First-principles data

| Formula | Symmetry | System | Method | Remark | Result |
|---|---|---|---|---|---|
| AlCo3Zr2 | P63/mmc | (10-10) facet, 8.7 Å slab | PBEsol+DMFT | - | Sommerfeld constant 23.454 mJ/(mol K²) |
| CoSmGe | P4/nmm | double counting: fixed, bands: pbesol, kelvin: 600 | PBEsol+DMFT at 600 K with a fixed double counting | 4f levels left out | relative DMFT spectral weight of the magnetic ions at the poorer gap edge (taken as 0 for no gap or a gap set by a wide band) 0.00 %; electronic heat capacity coefficient by DMFT 18 mJ/(mol K²) |
| ZnHf4 | I4/mmm | - | r2SCAN meta-GGA | - | distance to the convex hull 42 meV/atom; cohesive energy of the solid 5.46 eV per atom; electronic DOS g(E_F) 1.02 per eV per atom; unenhanced Sommerfeld coefficient γ 12.05 mJ/(mol K²); volumetric mass density 12.47 g/cm3; spin-orbit-corrected formation energy per atom -0.081 eV per atom |
| MoTiN | P4/nmm | - | PBEsol+DMFT | - | Sommerfeld constant 3.747 mJ/(mol K²) |
| GeNb2SiSb2 | P-4m2 | - | PBEsol+DMFT | - | Sommerfeld constant 2.886 mJ/(mol K²) |
| CrK3O4 | Fmm2 | - | r2SCAN+U | - | lattice vibrational entropy at 50 K 23.2 J/(mol K); lattice vibrational entropy at 100 K 73.6 J/(mol K); lattice vibrational entropy at 200 K 157.6 J/(mol K); lattice vibrational entropy at 298 K 219.2 J/(mol K); lattice vibrational entropy at 600 K 343.2 J/(mol K); lattice vibrational entropy at 1000 K 440.8 J/(mol K) |
| ZrSnPt6 | Fm-3m | - | DFT (PBEsol) | - | direction-averaged CLTE at 300 K 9.815 ppm/°C; macroscopic Grüneisen parameter at 300 K 2.809; C_p at 300 K 199.52 J/(mol K); standard entropy at 298.15 K 325.60 J/(mol K) |
| Cu4PtPd3 | P4/mmm | - | r2SCAN meta-GGA | - | distance to the convex hull 16 meV/atom; cohesive energy of the solid 4.32 eV per atom; electronic DOS g(E_F) 0.55 per eV per atom; unenhanced Sommerfeld coefficient γ 10.40 mJ/(mol K²); volumetric mass density 11.98 g/cm3; spin-orbit-corrected formation energy per atom -0.118 eV per atom |